We ran BLYP on ZnCdSSe in P3m1, #156 and found that its unit cell volume (4 atoms) is 105.7 Å³. When NiAuIn4 in P4/mmm is calculated with PBEsol, the unit cell volume (Z = 1) is 126.8 Å³ and the volume per atom is 21.13 Å³.